Computed values

## AgScSe₂O₈ [C2/m], T = 300 K
DFT-r2SCAN results
volumetric specific heat at constant volume: 2.10 MJ/(m³ K)

## Sc2(HPO3)3 [P63/m], at 300 K
DFT-r2SCAN results
volumetric specific heat at constant volume: 1.75 MJ/(m³ K)

## Gd2W4O15 [P21/c], at 300 K
DFT-r2SCAN results
volumetric specific heat at constant volume: 1.90 MJ/(m³ K)

## KZn2(BO3)Cl2 [R32], at 300 K
DFT-r2SCAN results
volumetric specific heat at constant volume: 1.55 MJ/(m³ K)

## Ca3Rh(CN)3 [P63/m], at 300 K
DFT-r2SCAN results
volumetric specific heat at constant volume: 1.93 MJ/(m³ K)

## Cs₃B₆H₁₂S₄Br [P6₃mc], T = 300 K
DFT-r2SCAN results
volumetric specific heat at constant volume: 1.33 MJ/(m³ K)

## LaKP₄O₁₂ [P2₁], T = 300 K
DFT-r2SCAN results
volumetric specific heat at constant volume: 1.90 MJ/(m³ K)

## LiH₂C₅O₄ [P1̄], T = 300 K
DFT-r2SCAN results
volumetric specific heat at constant volume: 1.81 MJ/(m³ K)

## moganite-type AlPO₄, T = 300 K
DFT-r2SCAN results
volumetric specific heat at constant volume: 1.94 MJ/(m³ K)